Q: What does r2SCAN meta-GGA give for La8Al2Sn (Immm)?
A: The distance to the convex hull is 86 meV atom⁻¹, the atomization energy per atom is 4.11 eV atom⁻¹, the Fermi-level density of states is 1.10 per eV per atom, the bare Sommerfeld coefficient is 28.5 mJ/(mol K²), the ρ is 6.07 g/cm³ and the formation enthalpy with spin-orbit coupling is -0.303 eV atom⁻¹.

Q: What does r2SCAN meta-GGA give for TiCoRhAl (F-43m)?
A: The distance to the convex hull is 0.0 meV atom⁻¹, the atomization energy per atom is 5.45 eV atom⁻¹, the Fermi-level density of states is 0.32 per eV per atom, the bare Sommerfeld coefficient is 3.04 mJ/(mol K²) and the ρ is 7.38 g/cm³.